First-principles data

HoWB4 in Pbam | r2SCAN (remark: 4f moments left out) | net moment: 0.0 μB per atom
ZnAuF6 in R-3 | r2SCAN | hole mass (in the ab plane): 4.9 m_e | hole mass (along c): 2.6 m_e